Simulation summary

Cu₂CoSiSe₂Te₂ (C2, monoclinic) | HSE (remark: not the ground state) | total spin moment: 3.00 μB per formula unit
nickel molybdenum nitride Ni₃Mo₂N₄ (P3̄1m, trigonal) | r²SCAN | total spin moment: 0.86 μB per formula unit
Eu-Hg-Al compound Eu₂Hg₆Al (C2/m, monoclinic) | PBE+U (remark: another spin order may be lower) | magnetic moment per formula unit: 14.38 μB
Pt₄SiH₂ (Cmmm, orthorhombic) | GGA-PBEsol | net magnetic moment: 0.00 μB/formula unit
T′-La2CuO4 (I4/mmm) | r2SCAN+U | total magnetic moment: 0.00 μB/formula unit
strontium lanthanum germanide SrLaGe₂ (Pmc2₁, orthorhombic) | r²SCAN | total magnetic moment: 0.74 μB/formula unit
sodium ruthenium oxide NaRuO₃ (R3̄c, rhombohedral) | GGA-PBEsol (remark: not the ground state) | net moment: 0.64 μB/formula unit
Ba₃₁O₃₀(OH)Br (P1, triclinic) | r²SCAN | total magnetic moment: 0.00 μB/formula unit
Lu₁₅ScTi₇GeO₄₀ (P1, triclinic) | r2SCANh | total magnetic moment per formula unit: 0.00 μB
RbCoGe₂O₆ (Cmcm, orthorhombic) | r2SCAN+rVV10 | total magnetic moment: 0.00 μB/formula unit
B₂₅C₆N₂₅ (P6̄m2, hexagonal) | HSE | magnetic moment per formula unit: 0.00 μB
rubidium potassium gold arsenide Rb₂KAu₃As₂ (R3̄m, rhombohedral) | r2SCAN+rVV10 | total magnetic moment per formula unit: 0.00 μB
SrAg₂SiS₄ (I4̄2m, tetragonal) | r²SCAN | magnetic moment: 0.00 μB per formula unit
sodium indium antimonide NaInSb₄ (C2/c, monoclinic) | r2SCAN+rVV10 | total magnetic moment: 0.00 μB/formula unit
ScFeRh2 (P4/mmm) | r²SCAN | magnetic moment: 0.00 μB/formula unit
tin manganese telluride Sn₂MnTe₄ (R3̄m, rhombohedral) | r2SCAN+rVV10 (remark: other calculations of this phase find no net moment) | magnetic moment: 3.88 μB/formula unit
Ti3Si2 (P4/mbm) | r2SCAN+rVV10 | net magnetisation: 0.00 μB per formula unit
tetragonal Sr₃Ru₂O₇ | optB88-vdW | net magnetisation: 3.87 μB per formula unit
manganese fluoride MnF₅ (P2₁, monoclinic) | r2SCAN+rVV10 | total spin moment per formula unit: 2.00 μB
rubidium lead titanium chloride RbPbTiCl₆ (P1, triclinic) | r2SCAN+U+rVV10 | net magnetic moment: 1.00 μB per formula unit
Y-Mn-Co-Pb compound Y₂Mn₃CoPb₄ (P4̄m2, tetragonal) | r²SCAN (remark: not the ground state; doubtful: two programs disagree under PBEsol) | total magnetic moment: 13.48 μB per formula unit
hafnium vanadium telluride Hf₃V₂Te₁₀ (P3̄m1, trigonal) | LDA (remark: another spin order may be lower) | magnetic moment per formula unit: 2.21 μB
magnesium cobalt fluoride MgCo₂F₈ (I422, tetragonal) | PBE+U | net magnetisation per formula unit: 0.00 Bohr magnetons
barium thulium niobium oxide Ba₂TmNbO₆ (Fm3̄m, cubic) | r²SCAN (remark: 4f moments left out) | net moment: 0.00 μB/formula unit
magnesium tin selenide MgSnSe (Cmcm, orthorhombic) | r2SCAN+rVV10 | total magnetic moment: 0.00 μB per formula unit
Sc₃TiRh₄AsTe₃ (P4̄2m, tetragonal) | r2SCAN+rVV10 | total magnetic moment: 0.00 μB/formula unit
titanium nitride Ti₃₆N₄₃ (R3, rhombohedral) | r²SCAN | total spin moment per formula unit: 0.00 μB
monoclinic WO₂ | LAK (remark: in its own antiferromagnetic order) | total spin moment: 0.00 μB/formula unit
Sc2Al (P63/mmc) | optB86b-vdW | magnetic moment: 0.00 μB per formula unit
Ti4VAl10Ge5 (I4/m) | r²SCAN | magnetic moment per formula unit: 1.52 μB
strontium zinc sulfide Sr₂ZnS₃ (Pnma, orthorhombic) | r²SCAN | net magnetisation: 0.00 μB per formula unit
Si(CN₂)₂ (Pn3̄m, cubic) | r2SCAN+rVV10 | magnetic moment per formula unit: 0.00 μB